{"formula": "rhombohedral SiB4CP4", "sg": "R3m, No. 160", "xc": "DFT-PBE", "unit cell volume (hexagonal axes) [Å³]": 692.4, "number of atoms in the cell": 60, "volume per atom [Å³]": 11.54}
{"formula": "trigonal Y4CaGe3", "sg": "P-31m, No. 162", "xc": "DFT-r2SCAN", "unit cell volume (16 atoms) [Å³]": 408.2, "volume per atom [Å³]": 25.51}
{"formula": "rhombohedral Sn4CuPd2", "sg": "R-3m, No. 166", "xc": "DFT (LDA)", "unit cell volume (hexagonal axes) [Å³]": 422.8, "number of atoms in the cell": 21, "volume per atom [Å³]": 20.13}
{"formula": "orthorhombic TaYN2O", "sg": "Pmc2_1, No. 26", "xc": "r²SCAN+rVV10", "unit cell volume [Å³]": 244.6, "number of atoms in the cell": 20, "volume per atom [Å³]": 12.23}